At the PET-OMat-S (machine-learned potential) level, Mg₃Cu₂Cd₂P₄ [P3̄m1, #164] shows a unit cell volume (11 atoms) of 196.3 Å³.
According to rVV10, LaNiC2 [Amm2] has a volume of the unit cell (Z = 2) of 114.8 Å³.
According to DFT (r2SCAN), CaCuNiO₄ [Pnma, #62] has a cell volume V of 276.9 Å³ and a number of formula units Z of 4.
At the DFT-LDA level, CdGeN₂ (cadmium germanium nitride) [I4̄2d, #122] shows a conventional cell volume of 204.9 Å³ and a number of formula units Z of 4.
According to hybrid DFT (HSE06), SbBP₂ [P3m1, #156] has a volume of the conventional unit cell of 156.8 Å³ and a number of atoms in the cell of 8.
At the SevenNet-l3i5 (machine-learned potential) level, ZnAlGaSe₃Te [P1, #1] shows a volume of the conventional unit cell of 187.3 Å³ and a number of atoms in the cell of 7.
At the PET-OMAD-S (machine-learned potential) level, Al₄N₂PAs [I4̄2m, #121] shows a unit cell volume (16 atoms) of 243.7 Å³.
According to SOGGA, BaAg₂P₂ [I4/mmm, #139] has a unit cell volume (Z = 2) of 199.5 Å³.
At the PET-OMat-S (machine-learned potential) level, CoPd [R3̄m, #166] shows a unit cell volume (hexagonal axes, Z = 3) of 80.17 Å³.
According to r2SCAN0, Ba₂SeTe [R3m, #160] has a unit cell volume (hexagonal axes) of 478.5 Å³, a number of formula units Z of 3 and a volume per atom of 39.88 Å³.
At the DFT (r2SCAN) level, InGa3As4 [I-42m] shows a unit-cell volume (16 atoms) of 385.1 Å³.
According to r2SCAN+D3(BJ), Li₂TeCl₆ [P3̄1m, #162] has a cell volume V of 207.5 Å³ and a number of atoms in the cell of 9.